Calculated properties

r2SCAN meta-GGA predicts that LiMn2O3 (Immm) has a unit cell volume of 113.2 Å³, a number of atoms in the cell of 12 and a volume per atom of 9.430 Å³.

r2SCAN+rVV10 gives I5InSi (C2/c, #15) a unit cell volume (56 atoms) of 2539 Å³.

MACE-MPA-0 (machine-learned potential) gives SnGe3Te4 (C2/m) a unit cell volume of 454.4 Å³ and a number of atoms in the cell of 16.

DFT (PBEsol) predicts that ordered Al0.5Ga0.5As (P3m1, #156) has a unit cell volume (4 atoms) of 90.99 Å³.

DFT (PBEsol) gives LiMg6CrO8 (P4/mmm) a unit cell volume (16 atoms) of 146.7 Å³.

rev-vdW-DF2 predicts that NbPt2 (Immm, #71) has a unit cell volume of 95.76 Å³ and a number of atoms in the cell of 6.

DFT (PBEsol) predicts that AgEu2Mg (Amm2, #38) has a unit cell volume of 230.2 Å³ and a number of formula units Z of 2.

TPSS predicts that Ge2STe (P4/mmm, #123) has a unit cell volume of 95.16 Å³ and a number of formula units Z of 1.

PET-OMAD-S (machine-learned potential) gives AlLiSe2 (I-42d, #122) a unit cell volume (Z = 4) of 366.2 Å³.

PET-OMat-S (machine-learned potential) gives CGeSn2 (P-4m2, #115) a unit cell volume of 90.58 Å³, a number of formula units Z of 1 and a volume per atom of 22.65 Å³.

r2SCAN+rVV10 predicts that Ta3Pd2 (I4/mmm) has a unit cell volume (Z = 2) of 165.3 Å³.

r2SCAN meta-GGA predicts that Ag9Au2Cu (P-1, #2) has a unit cell volume (Z = 1) of 202.6 Å³.

r2SCAN+rVV10 gives C7H13NO2 (P-1) a unit cell volume (46 atoms) of 341.8 Å³.

r2SCAN meta-GGA gives Ag2In2Te3S (C2) a unit cell volume of 502.4 Å³ and a number of formula units Z of 2.

r2SCAN+rVV10 gives Cs2LiCmCl6 (Fm-3m, #225) a unit cell volume (40 atoms) of 1154 Å³.

PET-OMat-S (machine-learned potential) gives Br2Cl2RbY (R3m, #160) a unit cell volume (hexagonal axes, Z = 3) of 596.0 Å³ and a volume per atom of 33.11 Å³.

r2SCAN meta-GGA gives As4Ca3Cu4F4Pb (I4mm, #107) a unit cell volume (32 atoms) of 544.6 Å³.

r2SCAN meta-GGA predicts that alpha-Gd has a unit cell volume of 67.90 Å³ and a number of atoms in the cell of 2.

r2SCAN meta-GGA gives La2MgTiO6 (P21/c) a unit cell volume of 244.2 Å³ and a number of formula units Z of 2.

BEEF-vdW gives CuLaOTe (P4/nmm, #129) a unit cell volume of 169.0 Å³, a number of formula units Z of 2 and a volume per atom of 21.12 Å³.

r2SCAN meta-GGA predicts that SnGeSi18 (Cm) has a unit cell volume of 834.9 Å³, a number of formula units Z of 2 and a volume per atom of 20.87 Å³.

r2SCAN meta-GGA gives L21 GaNi2Ta a unit cell volume of 207.7 Å³ and a number of formula units Z of 4.

r2SCAN meta-GGA gives FeSbTe (P21/c) a unit cell volume (12 atoms) of 256.3 Å³.

OFR2 predicts that Au5Y (P-62m, #189) has a unit cell volume of 111.7 Å³ and a number of atoms in the cell of 6.

HSEsol predicts that As2In2Sr (P63/mmc, #194) has a unit cell volume of 275.6 Å³ and a number of formula units Z of 2.

HSE06 hybrid DFT predicts that CaAl2H8 (P21/c) has a unit cell volume of 215.6 Å³ and a number of atoms in the cell of 22.

r2SCAN meta-GGA predicts that Ge2HfNi2 (I4/mmm, #139) has a unit cell volume (Z = 2) of 144.4 Å³.

PET-OMat-S (machine-learned potential) gives Zr3TiC4 (Pm-3m) a unit cell volume (8 atoms) of 99.40 Å³.

r2SCAN+rVV10 predicts that NaCd2InTe4 (I-42m) has a unit cell volume (Z = 2) of 576.2 Å³ and a volume per atom of 36.01 Å³.

r2SCAN meta-GGA predicts that AlCoRuZr (F-43m, #216) has a unit cell volume of 232.4 Å³ and a number of atoms in the cell of 16.

r2SCAN meta-GGA gives BaGaMg (P-62m, #189) a unit cell volume (Z = 3) of 274.0 Å³.

MACE-MPA-0 (machine-learned potential) predicts that Cu2GaNiPt2 (P2/m, #10) has a unit cell volume of 80.13 Å³ and a number of formula units Z of 1.